Computed values

We ran PET-OMat-S (machine-learned potential) on CoCu2 (Fm-3m) and found that its volume of the conventional unit cell is 166.1 Å³, its number of atoms in the cell is 12 and its volume per atom is 13.84 Å³. We ran DFT (PBE) on tetragonal BePt2 (I4/mcm, #140) and found that its cell volume is 155.3 Å³ and its number of atoms in the cell is 12. When monoclinic SnLa (P2_1/m, #11) is calculated with hybrid DFT (HSE06), the conventional cell volume is 127.8 Å³, the number of formula units Z is 2 and the volume per atom is 31.94 Å³. We ran PET-OMat-S (machine-learned potential) on Ge3Si (P3m1) and found that its unit-cell volume (4 atoms) is 91.49 Å³. When trigonal MoZrS3Te (P3m1, #156) is calculated with PBE+D3(BJ), the unit cell volume (6 atoms) is 122.0 Å³. We ran vdW-DF2 on monoclinic PtPdV4 (P2/m, #10) and found that its unit cell volume (6 atoms) is 90.20 Å³. We ran DFT (r2SCAN) on hexagonal Zn2Au3Ba (P6/mmm, #191) and found that its cell volume V is 127.0 Å³ and its number of atoms in the cell is 6. We ran DFT (PBEsol) on CsCl-type RhIn (Pm-3m) and found that its unit cell volume is 32.47 Å³ and its number of atoms in the cell is 2. We ran r2SCAN+rVV10 on KUO3F (I4mm) and found that its unit cell volume is 238.3 Å³ and its number of atoms in the cell is 12. We ran hybrid DFT (HSE06) on orthorhombic ordered Mg0.75Hg0.25S (Pmm2, #25) and found that its unit cell volume (8 atoms) is 187.2 Å³. We ran DFT (PBEsol) on monoclinic Sn2PtHfS8 (C2/m, #12) and found that its cell volume is 531.8 Å³ and its number of formula units Z is 2. We ran DFT (r2SCAN) on rhombohedral In5AlN6 (R3, #146) and found that its unit cell volume (hexagonal axes, Z = 3) is 526.1 Å³. When KCaAcCl6 (P-31c) is calculated with r2SCAN+rVV10, the volume of the conventional unit cell is 589.9 Å³ and the number of atoms in the cell is 18. We ran optPBE-vdW on trigonal AlGeO3 (P-31m, #162) and found that its volume of the conventional unit cell is 120.5 Å³ and its number of atoms in the cell is 10. We ran MACE-MPA-0 (machine-learned potential) on VO2(R) and found that its unit cell volume is 62.05 Å³ and its number of formula units Z is 2. When orthorhombic InYN2 (Pna2_1, #33) is calculated with hybrid DFT (HSE06), the unit-cell volume (Z = 4) is 265.3 Å³.